Calculated properties

r²SCAN+rVV10 run on HfNi4S4 (I-42m) finished: unit cell volume = 292.1 Å³, number of atoms in the cell = 18, volume per atom = 16.23 Å³
r²SCAN run on tetragonal YCuAs2 (P4/nmm) finished: unit cell volume (Z = 2) = 149.5 Å³